{"compound": "zinc-blende GaAs", "system": "boron-on-gallium substitution neighboring a nitrogen-on-arsenic substitution (BGa–NAs)", "method": "HSE06", "remark": "B_Ga–N_As(-2) has rearranged away from the named sites", "complex binding energy (isolated defects minus complex) for (B_Ga-N_As)^{2-} from B_Ga^{0} + N_As^{0} + 2 e⁻ [eV]": 0.46}
{"compound": "Ba3SrS4", "space_group": "Cmmm", "method": "r2SCAN+rVV10", "Vzz(Sr) [×10²¹ V/m²]": 0.62, "strontium electric field gradient (EFG) asymmetry parameter": 0.37, "modulus of the strontium nuclear quadrupole coupling e²Qq/h [MHz]": 4.57, "highest ν_NQR(Sr) [MHz]": 0.754}